formula; space group; theory; result
AlNbB4; #47; LAK; "cell volume 53.85 Å³; number of atoms in the cell 6"
CoKO2; #167; r²SCAN+U; cell volume (hexagonal axes, 72 atoms) 1282 Å³